Calculated properties

* tetragonal CaCuN (P4$_{2}$/mmc, No. 131): r2SCAN occupation n_3d per Cu atom 9.5, centre of gravity of the occupied Cu 3d states with respect to the top of the valence band -2.99 eV, occupation n_2p per N atom 4.8, centre of gravity of the occupied N 2p states with respect to the top of the valence band -3.01 eV
* Sc4Ti2O3N3 (P-3m1): r2SCAN theoretical density 4.81 g/cm³, signed distance to the hull of all other phases (positive above) 116 meV/atom, cohesive energy per atom 6.63 eV atom⁻¹, density of states at the Fermi energy 0.38 per eV per atom